Formula, Space group, Case, Method, Remark, Result, lab value
trigonal SrMgO2, P3_121, -, rev-vdW-DF2, doubtful: it includes the strain energy of another functional's geometry, E_f -2.85 eV atom⁻¹, -
hexagonal NiAg2Al3, P-6m2, "V_{Al}^{×} defect (3-fold site), 24-site supercell", r²SCAN, -, N(E) within ~0.4 eV of EF 0.332 states/eV per atom, -
orthorhombic GaAlB2Sb4, Pmm2, +1% equibiaxial strain in (001), optPBE-vdW, -, mean atomic volume 24.6 Å³ per atom, -
RbPuSnS3, P21/m, -, r2SCAN+rVV10 shifted to the HSE06 gap, -, "refractive index (589 nm, 32° from c) 2.32; refractive index for 589 nm light polarised at an angle of 49° to the a-axis 2.63; principal refractive index at 589 nm approximately along b* 2.88", -
antifluorite Li2S, Fm-3m, -, r²SCAN, -, per-axis rms displacement of Li atoms from equilibrium at 0 K 0.088 Å; per-axis rms displacement of S atoms from equilibrium at 0 K 0.053 Å, -
Cu2CdSnSe3S, Cm, -, r²SCAN, -, G 22.8 GPa; Young's modulus 60.9 GPa; Poisson coefficient 0.34; mass per unit volume 5.50 g cm⁻³; bulk modulus B 62.9 GPa; elastic anisotropy index Aᵁ 0.94, -
tetragonal UAsTe, I4/mmm, -, r²SCAN, -, N(EF) 0.67 per eV per atom, -
tetragonal NaHF2, I4/mcm, -, r²SCAN, -, E_f -2.37 eV atom⁻¹, NaHF2 (R-3m): formation enthalpy -920.27 kJ/mol (298 K)
BaLaAuTeSe2, Cmcm, "F on Se's site, in the growth that favours it most", r2SCAN+rVV10 with HSE06 band edges, -, charge-state +1 formation energy (EF at the VB maximum) 1.12 eV; charge-state 0 formation energy (EF at the VB maximum) 2.41 eV; charge-state -1 formation energy (EF at the VB maximum) 3.17 eV, -
monoclinic PdGeSeS2, C2/m, F_{Se} defect, r2SCAN+rVV10 with HSE06 band edges, -, no. of unpaired e⁻ (charge +1) 0.00; no. of unpaired e⁻ (charge 0) 1; no. of unpaired e⁻ (charge -1) 0.00, -
orthorhombic EuP6N12H4, Fmm2, -, r2SCAN shifted to the HSE06 gap, -, long-wavelength refractive index 1.87; ion-clamped dielectric constant 3.49; 589 nm refractive index 1.90; optical birefringence (λ → ∞) 0.004; Δn at 589 nm 0.002; Abbe's number 36, -
triclinic C10H14CuN2O7S2, P-1, -, r2SCAN+rVV10, -, ΔE_hull 200 meV/atom; cohesive energy (E_coh) 4.62 eV atom⁻¹; mass per unit volume 1.95 g cm⁻³, -
orthorhombic SrAgScTe2Se, Cmcm, -, r2SCAN+rVV10, -, ΔE_hull 67 meV/atom; cohesive energy (E_coh) 4.23 eV atom⁻¹; mass per unit volume 5.90 g cm⁻³; ΔEf with SOC -1.385 eV atom⁻¹, -
CuHgPdO4, Imma, -, r²SCAN, -, Cu-projected spin moment magnitude from a calculation with spin-orbit coupling 0.62 Bohr magnetons, -
non-crystalline Ge7S30Sb19Te44, -, -, r2SCAN+rVV10, a learned potential made the glass, mass density ρm 4.880 g cm⁻³; Young's modulus 20.212 GPa; mean coordination number 2.433; average bond length 2.614 Å; per-atom formation energy -0.073 eV atom⁻¹, -
trigonal AlSiSe3, P-31m, As_{Se} defect, r2SCAN+rVV10 with HSE06 band edges, -, no. of unpaired e⁻ (charge +1) 0.00; no. of unpaired e⁻ (charge 0) 1; no. of unpaired e⁻ (charge -1) 0.00, -
trigonal Pa2GeSbH2, P-3m1, -, r²SCAN, -, principal component of the electric field gradient at the germanium site 0.36 ×10²¹ V/m²; (Vxx − Vyy)/Vzz at the Ge site 0.00; Ge quadrupolar coupling magnitude 1.71 MHz; highest NQR transition frequency for Ge 0.285 MHz; principal component of the electric field gradient at the antimony site 0.058 ×10²¹ V/m²; (Vxx − Vyy)/Vzz at the Sb site 0.00, -
tetragonal MgNb3Ir4, P4/mmm, -, r²SCAN, -, "plasma frequency 6.36 eV; root mean square (RMS) electron velocity on the Fermi surface 5.47 ×10⁵ m/s; resistivity–mean free path product (ρλ) 7.29 ×10⁻¹⁶ Ω m²; smallest principal plasma frequency 5.65 eV; ωp,max 6.68 eV; resistivity–mean free path product along the best axis 6.48 ×10⁻¹⁶ Ω m²", -
(210) cubic In3AlAs4 surface, P-43m, "As termination above InAl, from the bulk band edges", r2SCAN+rVV10, -, surface IP 5.03 eV, -
tetragonal CsLi2SbS4, I-42m, -, r2SCAN+rVV10, -, principal component of the electric field gradient at the cesium site -0.64 ×10²¹ V/m²; (Vxx − Vyy)/Vzz at the Cs site 0.00; Cs quadrupolar coupling magnitude 0.053 MHz; highest NQR transition frequency for Cs 0.011 MHz; principal component of the electric field gradient at the lithium site 0.145 ×10²¹ V/m²; (Vxx − Vyy)/Vzz at the Li site 0.00, -
WNi3Zn2, P4/mmm, -, AM05, -, N(E) within ~0.2 eV of EF 0.562 states/eV per atom, -
ScCuSn, F-43m, -, r²SCAN, -, calculated VBM–CBM gap 0.00 eV, -
hexagonal ScIr2, P6_3/mmc, -, r²SCAN, -, mean atoms-in-molecules (AIM) charge on Sc 1.66 e; mean atoms-in-molecules (AIM) charge on Ir -0.83 e, -
(0001) rhombohedral BiAsTeSe2 surface, R3m, -, r2SCAN+rVV10, from the mean of two unlike faces, surface electron affinity χ from a semilocal functional 4.59 eV; surface ionisation energy I at the semilocal level 4.78 eV, -